First-principles data

portlandite hydrated lime | r2SCAN+U, scaled to measurement | Eem(Mn²⁺) from r²SCAN+U 1.72 eV
ordered Mg₀.₅Cd₀.₅Br₂ (space group C2/m) | r2SCAN+U, scaled to measurement | Eem(Mn²⁺) from r²SCAN+U 1.90 eV
ZnZrN₂ (space group Pna2₁) | r2SCAN+U, scaled to measurement (remark: relaxed in a mixed state, so perhaps too high) | Eem(Mn²⁺) from r²SCAN+U 2.15 eV
CsTlMgSnO₄ (space group R3c), ion: Mn2+ | r2SCAN+U, scaled to measurement | Eem(Mn²⁺) from r²SCAN+U 2.58 eV
CaTa₃NbO₁₁ (space group P6₃22) | r2SCAN+U, scaled to measurement | Eem(Mn²⁺) from r²SCAN+U 1.97 eV
Zn3O(SO4)2 (space group C2/c) | r2SCAN+U, scaled to measurement | Eem(Mn²⁺) from r²SCAN+U 1.69 eV
BaYZn₃GaO₇ (space group P6₃mc) | r2SCAN+U, scaled to measurement | Eem(Mn²⁺) from r²SCAN+U 2.25 eV